Computed values

Q: What does r²SCAN on a learned potential's paths give for Yb vacancy hopping in tetragonal Pt2YbSi2 [I4/mmm, no. 139] (path: the easiest)?
A: The migration energy barrier is 3.17 eV.

Q: What does r2SCAN give for the (211) surface of Co2TiSi [Fm-3m]?
A: The surface energy γ is 2.79 J m⁻².

Q: What does PET-OMat-S (machine-learned potential) give for a neutral Y monovacancy in hexagonal Pt6YB2 [P6/mmm, no. 191] (54-atom cell, from the pure elements)?
A: The energy of formation is 5.49 eV.

Task: estimate the r2SCAN result for CaLa2Y4 [R-3m].
Answer: crystal density 4.44 g/cm³

Q: What does SevenNet-l3i5 (machine-learned potential) give for orthorhombic GaLaOS2 [Pca21, no. 29]?
A: The lowest zone-centre optic mode frequency (negative when imaginary) is 48.20 1/cm.

Q: What does r²SCAN+rVV10 give for the rhombohedral Pd20Te7(01-12)/tetragonal BaTiO3(100) interface (remark: this method failed a lab check: work of separation)?
A: The W_sep is 0.99 J m⁻².

Q: What does r²SCAN+rVV10 with HSE06 band edges give for Pnma PtSi(100) on Ima2 Sr2In2O5(100) (remark: this method failed a lab check: a barrier's change between two metals on one substrate)?
A: The barrier height Φ_Bn is 0.05 eV and the barrier height Φ_Bp is 2.24 eV.

Task: estimate the r2SCAN result for TiPt5 [Cmmm].
Answer: density of states at the Fermi level 0.79 per eV per atom